* La2ZnGa3Al4 (P-4m2): PET-OMAD-S (machine-learned potential) formation enthalpy -0.40 eV atom⁻¹
* Ti₄NbCN₄ (P6₃mc): r²SCAN modulus of rigidity 196 GPa, elastic modulus (E) 481 GPa
* Mg₂Si₂AsP₃ (C2): r²SCAN C44 44.4 GPa, C55 30.2 GPa, C66 51.1 GPa, C15 -23.5 GPa, C25 5.1 GPa, C35 6.3 GPa
* La₃MgO (Pmmm): r2SCAN+rVV10 worst-axis resistivity scaling figure of merit ρ0 × λ 19.3 ×10⁻¹⁶ Ω m²